First-principles data

compound	symmetry	case	functional	result	measured
rocksalt yttrium monosulfide	Fm$\bar{3}$m	-	r2SCAN with the coupling to phonons	Sommerfeld coefficient γ in r2SCAN 3.63 mJ/(mol K²)	Sommerfeld coefficient 3 mJ/(mol K²) (single crystal, low-temperature specific heat)
Al$_3$Hf$_2$Ru	R$\bar{3}$m	-	PBEsol+DMFT	electronic heat capacity coefficient γ 13.416 mJ/(mol K²)	-
Al$_4$Ni$_3$Rh	P4/mmm	-	r2SCAN, harmonic, at constant volume	harmonic heat capacity at 298 K by r2SCAN 176.8 J/(mol K)	-
GaNi$_2$Sb	P$\bar{6}$m2	-	PBEsol+DMFT	electronic heat capacity coefficient γ 5.876 mJ/(mol K²)	-
Cd2SeTe	P3m1	-	PET-OMAD-S (machine-learned potential)	entropy at 298.15 K 183.16 J/(mol K)	-
Br$_3$ClCuRb$_2$	Amm2	lattice parameters set to Rb$_2$AgBr$_3$Cl values	PBEsol+DMFT	electronic heat capacity coefficient γ 12.341 mJ/(mol K²)	-
CoCuRu$_2$	P4/mmm	-	PBEsol+DMFT	electronic heat capacity coefficient γ 21.072 mJ/(mol K²)	-
GeHf$_3$O$_8$	I$\bar{4}$2m	temperature: 300	self-consistent phonons (a learned potential corrected by r2SCAN, on DFT's structure as the potential relaxed it when warm)	vibrational entropy at 300 K by SCPH in a potential corrected to r2SCAN 220 J/(mol K); temperature from which it is stable by SCPH in a potential corrected to r2SCAN 0.0 K; anharmonicity σ, without zero-point motion, at 300 K by SCPH in a potential corrected to r2SCAN 0.18	-